First-principles data

Q: What does r²SCAN+rVV10 give for RhBi₂ [No. 12]?
A: The unscreened intraband plasma energy is 4.35 eV, the unscreened plasma energy (minimum over polarisation directions) is 3.75 eV, the lowest plasmon energy is 16.83 eV, the solar absorptance of an opaque sample is 41 %, the visible light transmission (VLT) through a 10 nm film is 19 % and the width of the photon-energy range with hyperbolic dispersion is 0.00 eV.

Q: What does DFT-r2SCAN give for Sr₃Mg₂Zn₉ [No. 71]?
A: The unscreened intraband plasma energy is 3.74 eV, the unscreened plasma energy (minimum over polarisation directions) is 3.49 eV, the lowest plasmon energy is 11.06 eV, the plasmonic quality factor −ε1/ε2 at 633 nm is 0.60, the solar absorptance of an opaque sample is 31 % and the visible light transmission (VLT) through a 10 nm film is 23 %.

Task: estimate the DFT-r2SCAN result for ZrIrSn [No. 190].
Answer: unscreened intraband plasma energy 1.77 eV, unscreened plasma energy (minimum over polarisation directions) 1.08 eV, lowest plasmon energy 16.82 eV, solar absorptance of an opaque sample 49 %, visible light transmission (VLT) through a 10 nm film 18 % and width of the photon-energy range with hyperbolic dispersion 0.00 eV

Q: What does DFT-r2SCAN give for La₄CeN₅ [No. 79]?
A: The unscreened intraband plasma energy is 2.41 eV, the unscreened plasma energy (minimum over polarisation directions) is 2.27 eV, the lowest plasmon energy is 12.06 eV, the solar absorptance of an opaque sample is 71 %, the visible light transmission (VLT) through a 10 nm film is 61 % and the width of the photon-energy range with hyperbolic dispersion is 0.00 eV.

Q: What does DFT-r2SCAN give for BaCoZnGa₂ [No. 123]?
A: The unscreened intraband plasma energy is 2.47 eV, the unscreened plasma energy (minimum over polarisation directions) is 2.29 eV, the lowest plasmon energy is 12.25 eV, the solar absorptance of an opaque sample is 51 %, the visible light transmission (VLT) through a 10 nm film is 19 % and the width of the photon-energy range with hyperbolic dispersion is 0.00 eV.

Task: estimate the DFT-r2SCAN result for TiFe₄P₂ [No. 136].
Answer: unscreened intraband plasma energy 3.28 eV, unscreened plasma energy (minimum over polarisation directions) 3.16 eV, lowest plasmon energy 20.17 eV, solar absorptance of an opaque sample 41 %, visible light transmission (VLT) through a 10 nm film 23 % and width of the photon-energy range with hyperbolic dispersion 0.00 eV

Q: What does DFT-r2SCAN give for Zr2MoIr [P4/mmm]?
A: The unscreened intraband plasma energy is 5.52 eV, the unscreened plasma energy (minimum over polarisation directions) is 5.14 eV, the lowest plasmon energy is 11.69 eV, the solar absorptance of an opaque sample is 38 %, the visible light transmission (VLT) through a 10 nm film is 17 % and the width of the photon-energy range with hyperbolic dispersion is 0.00 eV.

Q: What does DFT-r2SCAN give for YbHgPb [No. 194]?
A: The unscreened intraband plasma energy is 5.04 eV, the lowest plasmon energy is 10.13 eV, the plasmonic quality factor −ε1/ε2 at 633 nm is 0.47, the solar absorptance of an opaque sample is 33 %, the visible light transmission (VLT) through a 10 nm film is 24 % and the width of the photon-energy range with hyperbolic dispersion is 0.00 eV.

Q: What does DFT-r2SCAN give for CuTaTe₂ [No. 11]?
A: The unscreened intraband plasma energy is 2.14 eV, the unscreened plasma energy (minimum over polarisation directions) is 1.53 eV, the lowest plasmon energy is 18.31 eV, the solar absorptance of an opaque sample is 62 %, the visible light transmission (VLT) through a 10 nm film is 37 % and the width of the photon-energy range with hyperbolic dispersion is 0.00 eV.

Task: estimate the DFT-r2SCAN result for Sr₂Pd₄AuAs₃ [No. 115].
Answer: unscreened intraband plasma energy 4.21 eV, unscreened plasma energy (minimum over polarisation directions) 3.04 eV, lowest plasmon energy 13.09 eV, plasmonic quality factor −ε1/ε2 at 633 nm 0.23, solar absorptance of an opaque sample 45 % and visible light transmission (VLT) through a 10 nm film 41 %

Task: estimate the DFT-r2SCAN result for V₄ZnC₂S [No. 187].
Answer: unscreened intraband plasma energy 3.27 eV, unscreened plasma energy (minimum over polarisation directions) 3.17 eV, lowest plasmon energy 22.04 eV, solar absorptance of an opaque sample 42 %, visible light transmission (VLT) through a 10 nm film 22 % and width of the photon-energy range with hyperbolic dispersion 0.00 eV

Task: estimate the DFT-r2SCAN result for Cu₂Au₆Zn [No. 12].
Answer: unscreened intraband plasma energy 7.52 eV, unscreened plasma energy (minimum over polarisation directions) 6.52 eV, plasmonic quality factor −ε1/ε2 at 633 nm 2.3, solar absorptance of an opaque sample 21 %, visible light transmission (VLT) through a 10 nm film 46 % and width of the photon-energy range with hyperbolic dispersion 0.00 eV